Ta2AuC (R-3m) by DFT-r2SCAN -> absorptive part of the interband relative permittivity at 3 eV 16, absorptive part of the interband relative permittivity at 5 eV 9.5
ScNb4C4N (P4/nmm) by r2SCAN with the coupling to phonons -> γ (r2SCAN, with SOC correction if any) 11.48 mJ/(mol K²)
Al8As3Sb5 (R3m) by MACE-MPA-0 (machine-learned potential) (remark: without LO-TO splitting) -> highest Γ-point phonon frequency 332 cm^-1
Ba2AuBi (Fm-3m) by DFT-HSE06 -> calculated electronic band gap 0.8 eV
YCuSnS3 (Ama2) by DFT-r2SCAN -> mean longitudinal optical phonon energy 31 meV
Sr2Pd4As3Pb (P-4m2), -2.25% biaxial strain in the (110) plane by rSCAN -> density of states N(E) averaged over approximately E_F ± 0.2 eV 0.514 states/eV per atom
Tl2AgGeBr5 (Cmc21) by r2SCAN+rVV10 -> E_hull 26 meV atom⁻¹, cohesive energy (E_coh) 2.85 eV/atom, D_calc 6.00 g cm⁻³, ΔH_f (incl. SOC) -0.663 eV/atom
Mg2TaN3 (C2/c), p-type conduction by r2SCAN + SOC -> highest power factor normalised by the relaxation time at 600 K with a Seebeck coefficient of magnitude no less than 100 microvolts per K 10 ×10¹⁰ W/(m K² s)
V6WCr5 (Cmmm) by DFT-r2SCAN -> vanadium 3d occupation number per atom 3.9, E_F-referenced center of mass of the occupied V 3d partial DOS -1.60 eV, tungsten 5d occupation number per atom 5.2, E_F-referenced center of mass of the occupied W 5d partial DOS -2.20 eV, chromium 3d occupation number per atom 5.2, E_F-referenced center of mass of the occupied Cr 3d partial DOS -1.62 eV
ScAgS2 (P-3m1) by r2SCAN+rVV10 -> direction-averaged hole mass m_h (harmonic mean) 0.377 m₀
La3NiInS7 (P63), at 300 K by DFT-r2SCAN -> ω at 50% κ_ph accumulation 31 cm^-1, ω at 90% κ_ph accumulation 77 cm^-1
LiAc2Pt4Si3 (P-4m2) by DFT-r2SCAN -> nearest-neighbour bond length d(Pt–Si) 2.47 Å, nearest-neighbour bond length d(Li–Pt) 2.54 Å, nearest-neighbour bond length d(Ac–Pt) 3.29 Å